compound	space group	theory	result
Fr4PoS	P4/mmm	r2SCAN+rVV10 shifted to the HSE06 gap	refractive index at long wavelengths 2.03; electronic permittivity 4.11; refractive index at 589 nm 2.22; birefringence at long wavelengths 0.024; birefringence at 589 nm 0.036; onset of direct absorption at 1 per μm 2.44 eV
Cs3Rb2VF9	P-1	r2SCAN+U shifted to the HSE06 gap	refractive index at long wavelengths 1.49; electronic permittivity 2.22; refractive index at 589 nm 1.50; birefringence at long wavelengths 0.013; birefringence at 589 nm 0.014; Abbe number 62
Na3AlSe3	P2_1/c	r2SCAN+rVV10 shifted to the HSE06 gap	refractive index at long wavelengths 2.06; electronic permittivity 4.23; refractive index at 589 nm 2.14; birefringence at long wavelengths 0.023; birefringence at 589 nm 0.028; Abbe number 17
K6Be8O11	P-1	r2SCAN shifted to the HSE06 gap	refractive index at long wavelengths 1.59; electronic permittivity 2.53; refractive index at 589 nm 1.61; birefringence at long wavelengths 0.019; birefringence at 589 nm 0.021; Abbe number 60
KCdSeF	P63mc	r2SCAN+rVV10 shifted to the HSE06 gap	refractive index at long wavelengths 1.99; electronic permittivity 3.96; refractive index at 589 nm 2.12; birefringence at long wavelengths 0.298; birefringence at 589 nm 0.423; onset of direct absorption at 1 per μm 2.58 eV
NpBrClF	R3m	r2SCAN+rVV10 shifted to the HSE06 gap	refractive index at long wavelengths 1.86; electronic permittivity 3.48; refractive index at 589 nm 1.90; birefringence at long wavelengths 0.037; birefringence at 589 nm 0.044; Abbe number 29
ZnN2H4Te	P2_1	r2SCAN+rVV10 shifted to the HSE06 gap	refractive index at long wavelengths 2.15; electronic permittivity 4.62; refractive index at 589 nm 2.26; birefringence at long wavelengths 0.235; birefringence at 589 nm 0.303; Abbe number 15
C16H10Cl2N2O4	P21/c	r2SCAN+rVV10 shifted to the HSE06 gap	refractive index at long wavelengths 1.98; electronic permittivity 3.92; birefringence at long wavelengths 0.458; birefringence at 589 nm 2.054; onset of direct absorption at 1 per μm 1.85 eV; calculated onset above band gap 0.04 eV
Pm5Re2O12	C2/m	r2SCAN shifted to the HSE06 gap	refractive index at long wavelengths 2.47; electronic permittivity 6.12; refractive index at 589 nm 2.21; birefringence at long wavelengths 0.895; birefringence at 589 nm 0.166; onset of direct absorption at 1 per μm 1.31 eV
CuAt	I4/m	r2SCAN+rVV10 shifted to the HSE06 gap	refractive index at long wavelengths 2.67; electronic permittivity 7.13; refractive index at 589 nm 2.75; birefringence at long wavelengths 0.045; birefringence at 589 nm 0.181; onset of direct absorption at 1 per μm 1.21 eV
C18H8Cl4O2	C2/c	r2SCAN+rVV10 shifted to the HSE06 gap	refractive index at long wavelengths 1.82; electronic permittivity 3.29; refractive index at 589 nm 1.86; birefringence at long wavelengths 0.288; birefringence at 589 nm 0.325; Abbe number 23
NaLiOsCl6	P-31c	r2SCAN shifted to the HSE06 gap	refractive index at long wavelengths 1.99; electronic permittivity 3.95; refractive index at 589 nm 2.07; birefringence at long wavelengths 0.083; birefringence at 589 nm 0.455; onset of direct absorption at 1 per μm 1.61 eV
Fr3PtH5	P4/mbm	r2SCAN+rVV10 shifted to the HSE06 gap	refractive index at long wavelengths 1.93; electronic permittivity 3.74; refractive index at 589 nm 2.01; birefringence at long wavelengths 0.023; birefringence at 589 nm 0.019; Abbe number 17
defect chalcopyrite CdIn2Te4	I-4	r2SCAN+rVV10 shifted to the HSE06 gap	refractive index at long wavelengths 2.90; electronic permittivity 8.40; refractive index at 589 nm 3.43; birefringence at long wavelengths 0.019; birefringence at 589 nm 0.022; onset of direct absorption at 1 per μm 1.72 eV
Ba2Ce3Se8	C2/m	r2SCAN+rVV10 shifted to the HSE06 gap	refractive index at long wavelengths 2.55; electronic permittivity 6.49; refractive index at 589 nm 3.35; birefringence at long wavelengths 0.183; birefringence at 589 nm 0.537; onset of direct absorption at 1 per μm 1.97 eV
Cs2Pt3S4	Fmmm	r2SCAN+rVV10 shifted to the HSE06 gap	refractive index at long wavelengths 2.47; electronic permittivity 6.12; refractive index at 589 nm 2.66; birefringence at long wavelengths 0.156; birefringence at 589 nm 0.136; Abbe number 8.5
KTlFeBr5	C2/c	r2SCAN+U+rVV10 shifted to the HSE06 gap	refractive index at long wavelengths 1.96; electronic permittivity 3.83; refractive index at 589 nm 2.13; birefringence at long wavelengths 0.109; birefringence at 589 nm 0.184; onset of direct absorption at 1 per μm 2.55 eV
half-Heusler TiIrAs	F-43m	r2SCAN shifted to the HSE06 gap	refractive index at long wavelengths 3.94; electronic permittivity 15.5; refractive index at 589 nm 4.73; onset of direct absorption at 1 per μm 1.60 eV; calculated onset above band gap 0.05 eV; onset of direct absorption at 10 per μm 2.47 eV
CsGaSe2-mC64	-	r2SCAN+rVV10 shifted to the HSE06 gap	refractive index at long wavelengths 2.21; electronic permittivity 4.89; refractive index at 589 nm 2.32; birefringence at long wavelengths 0.018; birefringence at 589 nm 0.033; Abbe number 14
AgHgSbSe2	P2_1/m	r2SCAN+rVV10 shifted to the HSE06 gap	refractive index at long wavelengths 4.16; electronic permittivity 17.3; refractive index at 589 nm 3.35; birefringence at long wavelengths 1.718; birefringence at 589 nm 0.696; onset of direct absorption at 1 per μm 0.76 eV
HgCd(SeCN)4	I-4	r2SCAN shifted to the HSE06 gap	refractive index at long wavelengths 2.00; electronic permittivity 4.01; refractive index at 589 nm 2.10; birefringence at long wavelengths 0.175; birefringence at 589 nm 0.214; Abbe number 13
Li2TlReCl8	P-1	r2SCAN+rVV10 shifted to the HSE06 gap	refractive index at long wavelengths 2.32; electronic permittivity 5.37; birefringence at long wavelengths 0.838; birefringence at 589 nm 0.144; onset of direct absorption at 1 per μm 1.41 eV; calculated onset above band gap 0.64 eV
C23H15BrO	P2_1	r2SCAN+rVV10 shifted to the HSE06 gap	refractive index at long wavelengths 2.01; electronic permittivity 4.03; refractive index at 589 nm 2.15; birefringence at long wavelengths 0.420; birefringence at 589 nm 0.493; Abbe number 7.9
Cs2U3(HPO3)4(PO4)2	C2/m	r2SCAN+U shifted to the HSE06 gap	refractive index at long wavelengths 1.65; electronic permittivity 2.74; refractive index at 589 nm 1.67; birefringence at long wavelengths 0.031; birefringence at 589 nm 0.035; Abbe number 48